PdSeIBr in P-1; r2SCAN+rVV10; volume per atom: 27.6 Å³/atom
Pm3̄m SrHg (100) on a P3̄1m CdAs₂O₆ (101̄0) substrate; r2SCAN+rVV10 (remark: this method failed a lab check: work of separation); work of separation: 3.48 J/m2
ZrFe₄B in No. 191; r²SCAN; electric field gradient (EFG) Vzz at boron nuclei: -0.83 ×10²¹ V/m²; (Vxx − Vyy)/Vzz at the B site: 0.00; magnitude of CQ(B): 0.814 MHz; frequency of the uppermost B NQR line: 0.407 MHz
Sb2S3 in C2/m; r2SCAN+rVV10 shifted to the HSE06 gap; index of refraction at 589 nm for light polarized 28° from the c-axis: 3.19; 589 nm refractive index along an indicatrix axis inclined at 36° to a: 3.96; refractive index along the b axis at 589 nm: 4.15; vs measured: Sb2S3 (amorphous): refractive index = 3.148 (at 633 nm, ellipsometry)
AuSnSb in No. 198, (001) biaxial strain, ε = +3%; revTPSS; electronic density of states near the Fermi level (within about 0.4 eV): 0.452 states/eV per atom
C₂H₆N₄NaO₄P in No. 15, n-type carriers; HSE06+SOC; S (900 K, doping 1e+18 cm⁻³): -701 μV K⁻¹; S (900 K, doping 1e+19 cm⁻³): -503 μV K⁻¹; S (900 K, doping 1e+20 cm⁻³): -305 μV K⁻¹; S (900 K, doping 1e+21 cm⁻³): -118 μV K⁻¹
KAgPuTe₃ in No. 63; r2SCAN+rVV10; number of 3p electrons per potassium atom in filled states: 6.0; occupied K 3p band centre relative to the VBM: -13.91 eV; number of 4d electrons per silver atom in filled states: 9.8; occupied Ag 4d band centre relative to the VBM: -4.14 eV; number of 6d electrons per plutonium atom in filled states: 2.5; number of 5f electrons per plutonium atom in filled states: 5.2
Ba2Nd2Fe4O11 in Cmmm; r2SCAN+U; average Bader volume of Ba: 21.4 Å³; average Bader volume of Nd: 15.8 Å³; average Bader volume of Fe: 8.0 Å³; average Bader volume of O: 12.5 Å³
La₃BiN in No. 194; r2SCAN+rVV10; intensity reflection coefficient at 450 nm: 34 %; intensity reflection coefficient at 550 nm: 31 %; intensity reflection coefficient at 633 nm: 32 %; intensity reflection coefficient at 650 nm: 33 %
Pm3̄m LaAlO₃ (110) deposited on F4̄3m Li₂AgSb (110); r2SCAN+rVV10 with HSE06 band edges; valence band offset of LaAlO₃ with respect to Li₂AgSb: -4.65 eV; conduction band offset of LaAlO₃ with respect to Li₂AgSb: -0.44 eV
PbCdSn2Te4 in P2/m, -0.8% uniaxial strain along [001]; HSE06; computed bandgap: 0.00 eV
Au₂CdSiSe₂Te₂ in No. 5; PBEsol (remark: without LO-TO splitting); ω_max(Γ): 385 cm-1
MgTa2O6 in Pmn21; r²SCAN; mean on-site interatomic force constant (IFC) for Mg: 126 N/m; mean on-site interatomic force constant (IFC) for Ta: 496 N/m; mean on-site interatomic force constant (IFC) for O: 234 N/m
Ag₃InGa₂Se₆ in No. 82, (103) surface, outermost layer 3 Ag, subsurface Se, from the bulk band edges; HSE06; surface electron affinity χ: 4.55 eV
Tl₃Ce₃PaSe₈ in No. 166; r2SCAN+rVV10; volume per atom: 32.7 Å³/atom
La₂SbO in No. 129; r2SCAN+rVV10; number of 5d electrons per lanthanum atom in filled states: 1.8; centre of gravity of the occupied La 5d states with respect to the Fermi energy: -3.20 eV; number of 4f electrons per lanthanum atom in filled states: 0.2; centre of gravity of the occupied La 4f states with respect to the Fermi energy: -3.26 eV; number of 5s electrons per antimony atom in filled states: 1.5; centre of gravity of the occupied Sb 5s states with respect to the Fermi energy: -9.47 eV